Computed values

crystal; symmetry; functional; mean distance from the Te site to its 2 nearest neighbours [Å]
C₂N₄O₄Te₃; No. 15; HSE06+D3; 1.958